First-principles data

| formula | symmetry | functional | result |
|---|---|---|---|
| BiAsO4 | I4_1/amd | r2SCAN | volume of the unit cell (Z = 4) 341.5 Å³ |
| Mo2Ag2CuAl3 | P4mm | HSE06 | cell volume V (Z = 1) 121.5 Å³ |